Computed values

HfTaN₂ (space group Pbcm, orthorhombic) was studied in DFT (r2SCAN), where its shear modulus equals 185 GPa and its Young's modulus equals 464 GPa.
Sc2NiIrAl4 (space group Amm2) was studied in DFT (r2SCAN), where its shear modulus equals 62.5 GPa, its Young's modulus equals 160 GPa, its Poisson ratio equals 0.28, its density equals 5.64 g/cm³, its hydrostatic bulk modulus equals 119 GPa and its universal anisotropy index equals 0.64.
thortveitite-type In2Ge2O7 (space group C2/m) was studied in r2SCAN+rVV10, where its shear modulus equals 54 GPa and its Young's modulus equals 144 GPa.
Within DFT (r2SCAN), Eu₂RuH₆ (space group Fm-3m, cubic) is found to have a shear modulus of 33.4 GPa, a Young's modulus of 83.7 GPa, a Poisson ratio of 0.25, a density of 6.55 g/cm³, a hydrostatic bulk modulus of 56.5 GPa and a universal anisotropy index of 0.13.
Within r2SCAN+rVV10, C₁₂H₁₄N₂O₃S (space group P-1, triclinic) is found to have a shear modulus of 5.5 GPa, a Young's modulus of 14.6 GPa, a Poisson ratio of 0.32, a density of 1.51 g/cm³, a hydrostatic bulk modulus of 12.4 GPa and a universal anisotropy index of 5.2.
Within DFT (r2SCAN), Ba₂MgZn₂ (space group C2/c, monoclinic) is found to have a shear modulus of 7.4 GPa, a Young's modulus of 19.9 GPa, a Poisson ratio of 0.35, a density of 4.38 g/cm³, a hydrostatic bulk modulus of 22.0 GPa and a universal anisotropy index of 0.63.
HfZrMnCu (space group F-43m) was studied in DFT (r2SCAN), where its shear modulus equals 54.5 GPa, its Young's modulus equals 146 GPa, its Poisson ratio equals 0.34, its density equals 9.87 g/cm³, its hydrostatic bulk modulus equals 152 GPa and its universal anisotropy index equals 0.04.
Within DFT (r2SCAN), Ba8Mn8O21 (space group Pm) is found to have a shear modulus of 66 GPa and a Young's modulus of 163 GPa.
NdMgHg (space group P-62m, hexagonal) was studied in DFT (r2SCAN), where its shear modulus equals 26 GPa and its Young's modulus equals 67 GPa.
LaRh6As4 (space group P-6m2) was studied in DFT (r2SCAN), where its shear modulus equals 58.1 GPa, its Young's modulus equals 158 GPa, its Poisson ratio equals 0.36, its density equals 10 g/cm³, its hydrostatic bulk modulus equals 187 GPa and its universal anisotropy index equals 0.39.
Within r2SCAN+rVV10, C₃H₁₀I₃NO₃Pb (space group C2, monoclinic) is found to have a shear modulus of 4.8 GPa, a Young's modulus of 13.1 GPa, a Poisson ratio of 0.36, a density of 3.62 g/cm³, a hydrostatic bulk modulus of 14.4 GPa and a universal anisotropy index of 2.9.
Ir3InB (space group R-3m) was studied in DFT (r2SCAN), where its shear modulus equals 92.1 GPa, its Young's modulus equals 243 GPa, its Poisson ratio equals 0.32, its density equals 16.2 g/cm³, its hydrostatic bulk modulus equals 221 GPa and its universal anisotropy index equals 0.68.
CaNiSi₃ (space group Cmmm, orthorhombic) was studied in DFT (r2SCAN), where its shear modulus equals 75.0 GPa, its Young's modulus equals 181 GPa, its Poisson ratio equals 0.21, its density equals 3.65 g/cm³, its hydrostatic bulk modulus equals 102 GPa and its universal anisotropy index equals 0.18.
Y₃Zn₂Si₄ (space group C2/m, monoclinic) was studied in DFT (r2SCAN), where its shear modulus equals 72.3 GPa, its Young's modulus equals 174 GPa, its Poisson ratio equals 0.20, its density equals 4.91 g/cm³, its hydrostatic bulk modulus equals 94.0 GPa and its universal anisotropy index equals 0.17.
orthorhombic niobyl phosphate was studied in DFT (r2SCAN), where its shear modulus equals 60.1 GPa, its Young's modulus equals 159 GPa, its Poisson ratio equals 0.32, its density equals 3.31 g/cm³, its hydrostatic bulk modulus equals 150 GPa and its universal anisotropy index equals 0.26.
Cu2FeCrO4 (space group P-3m1) was studied in r2SCAN+U, where its shear modulus equals 58.4 GPa, its Young's modulus equals 157 GPa, its Poisson ratio equals 0.34, its density equals 5.54 g/cm³, its hydrostatic bulk modulus equals 158 GPa and its universal anisotropy index equals 2.5.